Within r2SCAN+rVV10, CsCl-type CsBr (Pm-3m) is found to have a mass per unit volume of 4.57 g/cm³, an energy relative to competing phases of -334 meV/atom and a cohesion energy of 3.19 eV/atom. In the lab, it shows a density of 4.456 g/cm³ (single crystal, 298 K) and a cohesive energy of 143.4 kcal/mol (298 K).